Simulation summary

BiSnRh₂Sr in P4/nmm, No. 129 / r2SCAN / ħω_p (intraband, unscreened): 3.82 eV / smallest principal value of unscreened ħω_p: 2.92 eV / lowest volume plasmon energy Ep: 11.45 eV / quasi-static Q_LSPR (−ε1/ε2) at 633 nm: 0.25 / opaque-surface solar absorptance α_sol: 41 % / visible light transmittance of a 10 nm film: 38 %
Ga₃Pt₂RhSc₃ in P6̄2m, No. 189 / r2SCAN / ħω_p (intraband, unscreened): 3.28 eV / lowest volume plasmon energy Ep: 14.57 eV / opaque-surface solar absorptance α_sol: 46 % / visible light transmittance of a 10 nm film: 23 % / width of the photon-energy range with hyperbolic dispersion: 0.00 eV / average interband dielectric loss factor ε″ over the 800–2500 nm band: 32
Ag₃Mg₂La in P4/mmm, No. 123 / r2SCAN / ħω_p (intraband, unscreened): 5.70 eV / smallest principal value of unscreened ħω_p: 4.54 eV / lowest volume plasmon energy Ep: 9.66 eV / quasi-static Q_LSPR (−ε1/ε2) at 633 nm: 0.77 / opaque-surface solar absorptance α_sol: 25 % / visible light transmittance of a 10 nm film: 28 %
Al₆Cu₃Sr₂ in P6̄2m, No. 189 / r2SCAN / ħω_p (intraband, unscreened): 3.88 eV / smallest principal value of unscreened ħω_p: 3.12 eV / lowest volume plasmon energy Ep: 13.07 eV / quasi-static Q_LSPR (−ε1/ε2) at 633 nm: 0.32 / opaque-surface solar absorptance α_sol: 35 % / visible light transmittance of a 10 nm film: 27 %
W₄Ta₃ in I4/mmm, No. 139 / r2SCAN / ħω_p (intraband, unscreened): 6.83 eV / smallest principal value of unscreened ħω_p: 6.15 eV / quasi-static Q_LSPR (−ε1/ε2) at 633 nm: 0.05 / opaque-surface solar absorptance α_sol: 37 % / visible light transmittance of a 10 nm film: 21 % / width of the photon-energy range with hyperbolic dispersion: 0.00 eV
Ga₉Mg₂Y in P4/mmm, No. 123 / r2SCAN / ħω_p (intraband, unscreened): 7.24 eV / smallest principal value of unscreened ħω_p: 6.68 eV / lowest volume plasmon energy Ep: 13.93 eV / quasi-static Q_LSPR (−ε1/ε2) at 633 nm: 1.3 / opaque-surface solar absorptance α_sol: 17 % / visible light transmittance of a 10 nm film: 11 %
Al₃Ca₂Ge in Pmm2, No. 25 / r2SCAN / ħω_p (intraband, unscreened): 3.69 eV / smallest principal value of unscreened ħω_p: 3.34 eV / lowest volume plasmon energy Ep: 13.09 eV / opaque-surface solar absorptance α_sol: 54 % / visible light transmittance of a 10 nm film: 24 % / width of the photon-energy range with hyperbolic dispersion: 0.00 eV
PtNi₂ in Immm, No. 71 / r2SCAN / ħω_p (intraband, unscreened): 6.72 eV / smallest principal value of unscreened ħω_p: 6.56 eV / quasi-static Q_LSPR (−ε1/ε2) at 633 nm: 0.68 / opaque-surface solar absorptance α_sol: 27 % / visible light transmittance of a 10 nm film: 18 % / width of the photon-energy range with hyperbolic dispersion: 0.00 eV
Os₄NdB₄ in P4₂/n, No. 86 / r2SCAN / ħω_p (intraband, unscreened): 2.02 eV / lowest volume plasmon energy Ep: 20.10 eV / opaque-surface solar absorptance α_sol: 52 % / visible light transmittance of a 10 nm film: 21 % / width of the photon-energy range with hyperbolic dispersion: 0.00 eV / average interband dielectric loss factor ε″ over the 800–2500 nm band: 18
Tc₂H in P3̄m1, No. 164 / r2SCAN / ħω_p (intraband, unscreened): 6.46 eV / smallest principal value of unscreened ħω_p: 6.33 eV / lowest volume plasmon energy Ep: 8.42 eV / opaque-surface solar absorptance α_sol: 38 % / visible light transmittance of a 10 nm film: 10 % / width of the photon-energy range with hyperbolic dispersion: 0.00 eV
BaK₃Rb₂Br₆ in C2/m, No. 12 / r²SCAN+rVV10 / ħω_p (intraband, unscreened): 1.76 eV / smallest principal value of unscreened ħω_p: 1.19 eV / lowest volume plasmon energy Ep: 1.47 eV / interband absorption onset energy: 5.87 eV / width of the transparency window above the plasmon: 4.40 eV / opaque-surface solar absorptance α_sol: 84 %
PtCo in P4/nmm, No. 129 / r2SCAN / ħω_p (intraband, unscreened): 7.04 eV / smallest principal value of unscreened ħω_p: 5.36 eV / lowest volume plasmon energy Ep: 22.40 eV / quasi-static Q_LSPR (−ε1/ε2) at 633 nm: 0.70 / opaque-surface solar absorptance α_sol: 27 % / visible light transmittance of a 10 nm film: 19 %
VFePd6 in P4/mmm / r2SCAN / ħω_p (intraband, unscreened): 3.52 eV / smallest principal value of unscreened ħω_p: 2.17 eV / lowest volume plasmon energy Ep: 8.24 eV / quasi-static Q_LSPR (−ε1/ε2) at 633 nm: 0.31 / opaque-surface solar absorptance α_sol: 33 % / visible light transmittance of a 10 nm film: 14 %
CuPdSrAs₂ in P4/nmm, No. 129 / r2SCAN / ħω_p (intraband, unscreened): 4.13 eV / smallest principal value of unscreened ħω_p: 3.46 eV / lowest volume plasmon energy Ep: 14.61 eV / quasi-static Q_LSPR (−ε1/ε2) at 633 nm: 0.62 / opaque-surface solar absorptance α_sol: 39 % / visible light transmittance of a 10 nm film: 55 %
RhHf₃N in Cmcm, No. 63 / r2SCAN / ħω_p (intraband, unscreened): 3.06 eV / smallest principal value of unscreened ħω_p: 2.25 eV / lowest volume plasmon energy Ep: 15.43 eV / quasi-static Q_LSPR (−ε1/ε2) at 633 nm: 0.01 / opaque-surface solar absorptance α_sol: 46 % / visible light transmittance of a 10 nm film: 28 %
In₂Pd₄MgY in R3̄m, No. 166 / r2SCAN / ħω_p (intraband, unscreened): 5.43 eV / smallest principal value of unscreened ħω_p: 4.50 eV / lowest volume plasmon energy Ep: 12.24 eV / quasi-static Q_LSPR (−ε1/ε2) at 633 nm: 0.64 / opaque-surface solar absorptance α_sol: 34 % / visible light transmittance of a 10 nm film: 41 %